{"formula": "CoInTeO6", "sg": "P312, no. 149", "xc": "r²SCAN", "powder SHG coefficient [pm/V]": 4.36, "maximum second-order NLO coefficient d for co-polarized fundamental and SH waves [pm/V]": 6.32, "Miller's rule coefficient Δ [pm/V]": 0.069}
{"formula": "chalcopyrite CdSnP2", "sg": "I-42d", "xc": "r²SCAN", "powder SHG coefficient [pm/V]": 109, "maximum second-order NLO coefficient d for co-polarized fundamental and SH waves [pm/V]": 149, "Miller's rule coefficient Δ [pm/V]": 0.123}
{"formula": "CuGaTeS", "sg": "Cc, no. 9", "xc": "r²SCAN", "powder SHG coefficient [pm/V]": 73.8, "maximum second-order NLO coefficient d for co-polarized fundamental and SH waves [pm/V]": 127, "Miller's rule coefficient Δ [pm/V]": 0.111}
{"formula": "Li4Al3Ge3O12Cl", "sg": "P-43n", "xc": "r²SCAN", "powder SHG coefficient [pm/V]": 0.45, "maximum second-order NLO coefficient d for co-polarized fundamental and SH waves [pm/V]": 0.62, "refractive index (RI)": 1.583, "Miller's rule coefficient Δ [pm/V]": 0.132}
{"formula": "RhAsS", "sg": "Pca2_1, no. 29", "xc": "r²SCAN", "powder SHG coefficient [pm/V]": 8.96, "maximum second-order NLO coefficient d for co-polarized fundamental and SH waves [pm/V]": 16.0, "Miller's rule coefficient Δ [pm/V]": 0.002}
{"formula": "ScAlTe3 (scandium aluminum telluride)", "sg": "Ama2, no. 40", "xc": "r²SCAN", "powder SHG coefficient [pm/V]": 15.2, "maximum second-order NLO coefficient d for co-polarized fundamental and SH waves [pm/V]": 30.2, "Miller's rule coefficient Δ [pm/V]": 0.050}
{"formula": "Ag3NbSe4", "sg": "P-43m", "xc": "r²SCAN", "powder SHG coefficient [pm/V]": 3.36, "maximum second-order NLO coefficient d for co-polarized fundamental and SH waves [pm/V]": 4.59, "refractive index (RI)": 2.347, "Miller's rule coefficient Δ [pm/V]": 0.037}
{"formula": "SrBiO3 (strontium bismuth oxide)", "sg": "R3, no. 146", "xc": "r²SCAN", "powder SHG coefficient [pm/V]": 12.9, "maximum second-order NLO coefficient d for co-polarized fundamental and SH waves [pm/V]": 18.4, "Miller's rule coefficient Δ [pm/V]": 0.282}